Rb2MgPu2S6 [C2/m]; r2SCAN+rVV10; sizes of spin moments (with spin-orbit coupling, Pu) 3.81 μB; net spin moment (with spin-orbit coupling) 7.72 μB per formula unit
monoclinic Rb2AgPa2Se6 [C2/m, no. 12]; r2SCAN+rVV10; sizes of spin moments (with spin-orbit coupling, Pa) 0.41 μB; net spin moment (with spin-orbit coupling) 0.89 μB per formula unit
cubic CaBi4Cu3O12 [Im-3, no. 204]; DFT (r2SCAN); sizes of spin moments (with spin-orbit coupling, Cu) 0.51 μB
monoclinic Rb2U3OsO12 [C2/m, no. 12]; DFT (r2SCAN); sizes of spin moments (with spin-orbit coupling, Os) 1.20 μB
V2Te3 [C2/m]; r2SCAN+rVV10; sizes of spin moments (with spin-orbit coupling, V) 2.18 μB
orthorhombic Ce2ReC2 [Pnma, no. 62]; DFT (r2SCAN); sizes of spin moments (with spin-orbit coupling, Ce) 0.50 μB
AcAlPuO6 [P312]; r2SCAN+U; sizes of spin moments (with spin-orbit coupling, Pu) 1.98 μB; net spin moment (with spin-orbit coupling) 1.92 μB per formula unit
trigonal Ta2NbTe2Se4 [P3m1, no. 156]; r2SCAN+rVV10; sizes of spin moments (with spin-orbit coupling, Ta) 0.35 μB; sizes of spin moments (with spin-orbit coupling, Nb) 0.50 μB
orthorhombic TiNbPt2 [Cmmm, no. 65]; DFT (r2SCAN); sizes of spin moments (with spin-orbit coupling, Ti) 0.53 μB
cubic TaFe4Ag [F-43m, no. 216]; DFT (r2SCAN); sizes of spin moments (with spin-orbit coupling, Ta) 0.89 μB; sizes of spin moments (with spin-orbit coupling, Fe) 2.55 μB; net spin moment (with spin-orbit coupling) 8.50 μB per formula unit
triclinic Ra3TiTa2O9 [P-1, no. 2]; r2SCAN+U; sizes of spin moments (with spin-orbit coupling, Ti) 1.20 μB
tetragonal HfTi2Al [P4/mmm, no. 123]; DFT (r2SCAN); sizes of spin moments (with spin-orbit coupling, Ti) 0.66 μB